Crystal, Space group, Method, Remark, Result
C54 TiSi2, Fddd, revTPSS, -, unit cell volume 330.5 Å³; number of formula units Z 8
rhombohedral Ga2Ge3S3Te3, R3m, rVV10, -, "unit cell volume (hexagonal axes, Z = 3) 818.6 Å³; volume per atom 24.81 Å³"
tetragonal NaAg2BaTe4, I4mm, r2SCAN+rVV10, -, unit cell volume 464.6 Å³; number of formula units Z 2; volume per atom 29.04 Å³
orthorhombic SiS2, Ibam, BLYP, it relaxed far from the starting structure, unit cell volume (Z = 4) 1089 Å³
monoclinic LaGa3O6, P21/c, r2SCAN, -, unit cell volume (Z = 4) 490.8 Å³
trigonal RuCu3Al6, P3m1, GAM, -, unit cell volume (10 atoms) 151.2 Å³
Zn2SiGeSb4, Pc, MACE-MPA-0 (machine-learned potential), -, unit cell volume (16 atoms) 461.9 Å³
tetragonal LiPtH, P4/mmm, PET-OMat-S (machine-learned potential), -, unit cell volume 31.01 Å³; number of atoms in the cell 3
orthorhombic RhNiAg4, Pmmm, PBEsol, -, unit cell volume 90.34 Å³; number of atoms in the cell 6
IrAuF6, R-3, SevenNet-0 (machine-learned potential), doubtful: it relaxed to a cell whose proportions differ from the given one's by over 8%, unit cell volume (hexagonal axes) 371.0 Å³; number of atoms in the cell 24
monoclinic ZnCdTaN3, Cm, r2SCAN, -, unit cell volume (48 atoms) 674.1 Å³
monoclinic Ti2WMoSe8, Cm, rVV10, -, unit cell volume 527.8 Å³; number of formula units Z 2; volume per atom 21.99 Å³
monoclinic PtSnS2Se, C2/m, r2SCAN+rVV10, -, unit cell volume 491.7 Å³; number of formula units Z 4
monoclinic EuPtTiTe5, P21/m, r2SCAN, -, unit cell volume (64 atoms) 1896 Å³
Rh(HF2)3, R-3, r2SCAN+rVV10, -, unit cell volume (hexagonal axes) 317.1 Å³; number of atoms in the cell 30; volume per atom 10.57 Å³
orthorhombic Ti2MnVPt4, Cmmm, HSE06, -, unit cell volume 240.5 Å³; number of formula units Z 2